First-principles data

When chalcopyrite AgInSe2 [I-42d] is calculated with PBEsol+D3(BJ)-ATM, the volume of the unit cell is 424.2 Å³ and the number of formula units Z is 4. We ran DFT-r2SCAN on SrCa2BiN3 [C2/m] and found that its volume of the unit cell (Z = 4) is 611.0 Å³.